Within SCAN, LaCrGe3 (lanthanum chromium germanide) (P63/mmc) (remark: doubtful) is found to have a cell volume V (10 atoms) of 189.2 Å³ and a volume per atom of 18.92 Å³.

intermetallic Au2NaAg5 (Cmmm) was studied in DFT (PBEsol), where its cell volume V equals 273.3 Å³ and its number of formula units Z equals 2.